Calculations on Bi3GeS6 (space group Cmc2_1, orthorhombic) with r2SCAN+rVV10 yield a principal component of the electric field gradient at the germanium site of -3.43 ×10²¹ V/m², an asymmetry parameter of the electric field gradient at Ge of 0.45, a Ge quadrupolar coupling constant C_Q (absolute value) of 16.3 MHz and a highest nuclear quadrupole resonance frequency of germanium of 2.66 MHz.

Calculations on a neutral O vacancy in monoclinic aluminum niobate (O-rich) with r2SCAN meta-GGA yield an E_form of 6.01 eV.

With HSE06+SOC, we obtain for Cd2TeS (space group P-4m2, tetragonal) an equilibrium electron-hole pair density of the undoped crystal at 600 K of 1.5e+14 cm^-3 and an equilibrium electron-hole pair density of the undoped crystal at 900 K of 1.4e+16 cm^-3.

With r2SCAN+rVV10, we obtain for Cs2TeBr4Cl2 (space group I4/mmm) an E_above_hull of 4 meV per atom, a cohesion energy of 2.77 eV per atom, a ρ of 4.23 g/cm^3 and a formation energy per atom including spin-orbit coupling of -1.363 eV per atom.